Simulation summary

tetragonal MnZrSnO<sub>6</sub> (manganese zirconium tin oxide) (P4<sub>2</sub>nm, No. 102) (at 300 K) was studied in r2SCAN+U, where its phonon thermal conductivity (κ<sub>ph</sub>) equals 15 W/m-K, its isotopically pure lattice thermal conductivity equals 16 W/m-K, its lattice thermal conductivity κ<sub>L</sub> for 100 nm grains equals 9.1 W/m-K, its phonon thermal diffusivity D<sub>ph</sub> equals 5.7 mm²/s, its heat capacity at constant volume (C<sub>v</sub>) equals 2.70 MJ/(m³ K) and its heat-capacity-weighted relative anharmonic linewidth (% of phonon frequency) equals 1.2.
monoclinic NaPb<sub>2</sub>MnBr<sub>8</sub> (sodium lead manganese bromide) (P2/m, No. 10) was studied in r2SCAN+U+rVV10, where its local magnetic moment on Pb equals -0.04 μB and its local magnetic moment on Mn equals 4.38 μB.
Ti2Ga3 (P4/m) was studied in r2SCAN (remark: metallic, and in good metals electrons carry most of the heat), where its Pugh's ratio B/G equals 1.51, its longitudinal wave velocity equals 5.85 km/s, its transverse elastic wave velocity v<sub>t</sub> equals 3.47 km/s, its average speed of sound equals 3.84 km/s, its Debye temperature T<sub>D</sub> equals 459 K and its minimum lattice thermal conductivity equals 1.1 W/m-K.
Within r2SCAN+rVV10 with HSE06 band edges, a N<sub>S</sub> center in triclinic FS<sub>2</sub>SbSr (P-1, No. 2) (site 2i at 0.16 0.38 0.38) is found to have an ε(0/+) − E<sub>v</sub> of 1.15 eV, an E<sub>c</sub> − ε(0/+) of 0.91 eV, an ε(−/0) − E<sub>v</sub> of 1.16 eV and an E<sub>c</sub> − ε(−/0) of 0.90 eV.
triclinic Y<sub>6</sub>RuBr<sub>10</sub> (yttrium ruthenium bromide) (P-1, No. 2) was studied in r2SCAN+rVV10 shifted to the HSE06 gap, where its theoretical absorption edge offset above E<sub>g</sub> equals 0.02 eV, its direct-transition absorption coefficient α(589 nm) equals 8.4 per μm and its ideal solar cell efficiency for a 0.5 μm thick absorber with direct absorption only equals 21.2 %.
Within rVV10, triclinic Al<sub>2</sub>C<sub>6</sub>Cl<sub>10</sub>N<sub>2</sub>S<sub>4</sub> (P-1, No. 2) (-1% uniaxial strain along [001]) (remark: doubtful) is found to have an electron effective mass m* of 1.79 mₑ.
Within r2SCAN, orthorhombic MgZrN<sub>2</sub> (magnesium zirconium nitride) (Pnma, No. 62) is found to have an electric field gradient V<sub>zz</sub> at Mg of 0.62 ×10²¹ V/m², a η of the EFG at Mg of 0.15, a Mg NQCC (absolute value) of 2.98 MHz, a max. NQR freq. (Mg) of 0.889 MHz, an electric field gradient V<sub>zz</sub> at Zr of 3.12 ×10²¹ V/m² and a η of the EFG at Zr of 0.85.
Within HSE06, a Vac<sub>Be</sub> center in tetragonal BeCu<sub>2</sub>S<sub>4</sub>Si (I-42m, No. 121) (remark: further charges may be stable) is found to have an ε(2−/−) − E<sub>v</sub> of 0.69 eV and an E<sub>c</sub> − ε(2−/−) of 2.03 eV.
A Vac<sub>Sc</sub> center in O<sub>4</sub>Sc<sub>2</sub>Zn spinel (in the growth that favours it most) was studied in r2SCAN with HSE06 band edges, where its ΔE<sub>f</sub>(q = +1) with the Fermi energy at the VBM equals 4.34 eV, its ΔE<sub>f</sub>(q = -2) with the Fermi energy at the VBM equals 7.91 eV and its ΔE<sub>f</sub>(q = -3) with the Fermi energy at the VBM equals 9.86 eV.
Electrons in 1T-ZrSe2 (P-3m1) was studied in HSE06 + SOC, where its thermopower at 300 K for a doping level of 1e+18 cm⁻³ equals -562 μV/K, its thermopower at 300 K for a doping level of 1e+19 cm⁻³ equals -365 μV/K, its thermopower at 300 K for a doping level of 1e+20 cm⁻³ equals -182 μV/K and its thermopower at 300 K for a doping level of 1e+21 cm⁻³ equals -69 μV/K.
Within r2SCAN, tetragonal Mg-Ni-Pd-Zn compound MgNiPdZn (I-4m2, No. 119) is found to have a cell volume per atom of 13.6 Å3/atom.
Within r2SCAN+rVV10 with HSE06 band edges, the 2D heterostructure MoSeTe/MoSe<sub>2</sub> (remark: this method failed a lab check: barrier for holes) is found to have a valence band offset ΔE<sub>v</sub> (positive if lower in MoSeTe) of -0.567 eV.
monoclinic Ca-In-Sn compound Ca<sub>8</sub>InSn<sub>2</sub> (C2/m, No. 12) was studied in r2SCAN, where its In 5s PDOS per atom integrated over occupied states equals 1.6, its mean energy of the filled indium 5s states measured from the Fermi level equals -5.54 eV, its In 5p PDOS per atom integrated over occupied states equals 3.8, its mean energy of the filled indium 5p states measured from the Fermi level equals -1.40 eV, its Sn 5s PDOS per atom integrated over occupied states equals 1.7 and its mean energy of the filled tin 5s states measured from the Fermi level equals -7.52 eV.
The (110) face of tetragonal Ir-Co-Al compound IrCo<sub>4</sub>Al<sub>5</sub> (P4/mmm, No. 123) (8.1 Å film) was studied in r2SCAN, where its E<sub>vac</sub> − E<sub>F</sub> equals 4.99 eV.
Within r2SCAN, IrInSn (F-43m) is found to have a ΔE<sub>f</sub> of -0.29 eV/atom.
orthorhombic Hf-Zr-Pt compound HfZrPt (Pnma, No. 62) was studied in r2SCAN, where its ε<sub>2</sub>^inter(3 eV) equals 13 and its ε<sub>2</sub>^inter(5 eV) equals 13.